DFT results

Within SevenNet-0 (machine-learned potential), Ba₂H₃NO₆ in P6̄2m is found to have a conventional cell volume (Z = 1) of 165.5 Å³ and a volume per atom of 13.79 Å³.

Within DFT (LDA), AgAlSeTe in I2₁2₁2₁ is found to have a unit cell volume (16 atoms) of 423.9 Å³.

Within mBEEF, the zirconium titanium tungsten carbide ZrTiW₂C₃ in Cm is found to have a volume of the conventional unit cell of 168.0 Å³, a number of formula units Z of 2 and a volume per atom of 12.00 Å³.

C2H9N4O4P in Cc was studied in rVV10, where its unit cell volume equals 724.3 Å³ and its number of atoms in the cell equals 80.

Within DFT-PBEsol, the lithium barium ruthenium oxide LiBa₂RuO₆ in Fm3̄m is found to have a cell volume (Z = 4) of 508.4 Å³.

Ca₄AlTi₃Si₄O₁₉F in P1̄ was studied in DFT-r2SCAN, where its cell volume V (64 atoms) equals 725.1 Å³.

NaMn2AlO6 in C2/m was studied in r2SCAN+rVV10, where its volume of the conventional unit cell (20 atoms) equals 229.4 Å³.

Within PET-MAD-S 1.6 (machine-learned potential), ZrTi₂Cd₂Sn₂ intermetallic in Fmmm is found to have a unit cell volume (Z = 4) of 569.7 Å³ and a volume per atom of 20.34 Å³.